DFT (PBEsol) predicts that Co2 Fe1 Mn1 Pd4 (No. 25) has a volume of the conventional unit cell (Z = 1) of 104.9 Å³ and a volume per atom of 13.12 Å³. r2SCAN meta-GGA predicts that YPd4P2 (Cmmm) has a volume of the unit cell of 223.7 Å³, a number of atoms in the cell of 14 and a volume per atom of 15.98 Å³. GAM predicts that CuCd2AlTe4 (I-42m) has a cell volume of 544.5 Å³, a number of atoms in the cell of 16 and a volume per atom of 34.03 Å³. r2SCAN+rVV10 gives Ge2 O4 Pt1 (No. 14) a volume of the conventional unit cell (Z = 2) of 166.2 Å³ and a volume per atom of 11.87 Å³. DFT (PBE) gives H1 Li1 O6 Ta2 (No. 146) a volume of the conventional unit cell (hexagonal axes, 30 atoms) of 346.9 Å³. DFT-LDA predicts that Al2 Au2 Ni2 Ta1 Zr1 (No. 156) has a unit-cell volume of 122.8 Å³ and a number of formula units Z of 1. r2SCAN meta-GGA predicts that Ba1 Ca1 In2 Rh4 (No. 10) has a cell volume of 195.7 Å³ and a number of formula units Z of 1. r2SCAN meta-GGA predicts that Cl4 In1 K2 Rb1 (No. 10) has a unit cell volume (8 atoms) of 261.9 Å³ and a volume per atom of 32.74 Å³.